Computed values

According to r²SCAN with HSE06 band edges, interstitial O in MgTe2O5 (Pbcn) (remark: further charges may be stable) has a transition level ε(−/0) measured from the VBM of 1.21 eV, a transition level ε(−/0) measured down from the CBM of 2.16 eV, a transition level ε(2−/−) measured from the VBM of 1.41 eV and a transition level ε(2−/−) measured down from the CBM of 1.95 eV. At the r²SCAN+rVV10 level, 4H SiC(11-20) on Pmc21 InGaN2(010) [wurtzite (10-10)] shows a work of separation of 2.75 J m-2, a shortest nearest-neighbor distance across the interface of 1.58 Å and an interfacial dipole shift of 0.74 eV. According to PBEsol, tetragonal Ti4GaGe (#123) has a wavenumber of the lowest-lying optical phonon at the Brillouin zone centre (negative if imaginary) of 129.1 cm-1, an e-ph resistivity at room temperature (I ∥ ab) of 45.74 μΩ cm, a ρph(300 K) along c of 78.74 μΩ cm, an electron-phonon mass enhancement parameter λ of 0.307 and an electron mean free path (EMFP) at room temperature of 5.381 nm. At the HSE06 level, orthorhombic CaZn11Ti24O60 (#44) shows a calculated bandgap of 4.67 eV. At the PBEsol level, hexagonal Fe3As (#194) shows a volume of 11.4 Å3/atom. At the PBEsol level, rhombohedral V2Se3 (#167) (remark: not the ground state; doubtful) shows a bulk modulus B of 108 GPa. According to MEAM (force field), tetragonal Mn3Co4 (#139) (remark: without LO-TO splitting) has a highest optical phonon frequency at Γ of 240 cm-1. According to PET-OMAD-S (machine-learned potential), tetragonal TiAlC2 (#123) (at the lattice parameters of HfAlC2) has a wavenumber of the lowest-lying optical phonon at the Brillouin zone centre (negative if imaginary) of -32.78 cm-1. At the r²SCAN+rVV10 level, trigonal Sr2TeCl2 (#164) shows a m*_DOS (electrons) of 1.2 m_0, an electron effective density of states (Nc) at room temperature of 3.5e+19 per cm³, an energy separation to the next conduction band of 1.36 eV, a mh* of 1.5 m_0, a DOS effective mass m*_DOS (holes) of 4.2 m_0 and a valence-band effective DOS at room temperature of 2.1e+20 per cm³. At the r²SCANh, of the electrons alone, at long wavelengths level, orthorhombic lanthanum tantalum oxynitride (#69) shows a birefringence magnitude of 0.564 and a refr. index of 3.009. According to r²SCAN+rVV10, monoclinic InSn5Se6 (#12) has a DOS at EF with SOC of 0.28 per eV per atom. At the r2SCAN level, hexagonal Sc3IrGa5 (#189) shows an electric field gradient Vzz at Sc of 1.72 ×10²¹ V/m², a ηQ(Sc) of 0.36, an absolute value of eQV_zz/h at the scandium nucleus of 9.15 MHz and a highest ν_NQR(Sc) of 1.93 MHz.